Calculated properties

## BBO (P2$_{1}$/c, monoclinic)
r2SCAN+rVV10 results
magnetic moment: 0.00 μB/formula unit

## Na$_{2}$Ge$_{3}$As$_{2}$O$_{12}$ (R$\bar{3}$, rhombohedral)
r²SCAN results
magnetic moment: 0.00 μB/formula unit